{"formula": "GdAgMnO4", "sg": "P4/nmm, tetragonal", "xc": "PBE+U", "volume of the conventional unit cell (14 atoms) [Å³]": 177.2}
{"formula": "CsTl4Br5", "sg": "C2/m", "xc": "r2SCAN+rVV10", "volume of the conventional unit cell (Z = 2) [Å³]": 649.4, "volume per atom [Å³]": 32.47}
{"formula": "CaPd2GeP", "sg": "Fmm2, orthorhombic", "xc": "r2SCAN", "volume of the conventional unit cell (20 atoms) [Å³]": 354.0}
{"formula": "HfCr4In3", "sg": "P4/mmm, tetragonal", "xc": "PBEsol", "volume of the conventional unit cell [Å³]": 133.9, "number of formula units Z": 1}
{"formula": "Ti2Nb5Mo", "sg": "I4/mmm, tetragonal", "xc": "r2SCAN+D3(BJ)-ATM", "volume of the conventional unit cell [Å³]": 276.0, "number of atoms in the cell": 16, "volume per atom [Å³]": 17.25}
{"formula": "rhombohedral Al4C3", "xc": "HSE06", "volume of the conventional unit cell (hexagonal axes, Z = 3) [Å³]": 239.8, "volume per atom [Å³]": 11.42}
{"formula": "Co2NiGeSi2", "sg": "P4/mmm, tetragonal", "xc": "r2SCAN", "volume of the conventional unit cell [Å³]": 67.45, "number of formula units Z": 1}
{"formula": "zinc-blende AlP", "sg": "F-43m", "xc": "revPBE", "volume of the conventional unit cell (Z = 4) [Å³]": 169.9}
{"formula": "KCdCrCl6", "sg": "P-31c", "xc": "r2SCAN+U+rVV10", "volume of the conventional unit cell [Å³]": 484.6, "number of atoms in the cell": 18, "volume per atom [Å³]": 26.92}
{"formula": "AgAl2", "sg": "P-3m1, trigonal", "xc": "r2SCAN", "volume of the conventional unit cell (3 atoms) [Å³]": 49.11}
{"formula": "Hf5Ir3", "sg": "P6_3/mcm, hexagonal", "xc": "PBE", "volume of the conventional unit cell [Å³]": 305.3, "number of atoms in the cell": 16}
{"formula": "SrB2S4", "sg": "Cccm, orthorhombic", "xc": "BEEF-vdW", "volume of the conventional unit cell [Å³]": 561.2, "number of formula units Z": 4}
{"formula": "Zr3CuN", "sg": "Cmcm", "xc": "r2SCAN", "volume of the conventional unit cell (Z = 4) [Å³]": 331.2, "volume per atom [Å³]": 16.56}
{"formula": "Li4YNbO6", "sg": "C2, monoclinic", "xc": "PBE", "volume of the conventional unit cell (24 atoms) [Å³]": 252.6, "volume per atom [Å³]": 10.53}
{"formula": "BaRhCoSn2", "sg": "P4/nmm, tetragonal", "xc": "PBEsol", "volume of the conventional unit cell [Å³]": 216.5, "number of formula units Z": 2}
{"formula": "Bi4SSeTe4", "sg": "Cm, monoclinic", "xc": "optB88-vdW", "volume of the conventional unit cell [Å³]": 675.0, "number of atoms in the cell": 20}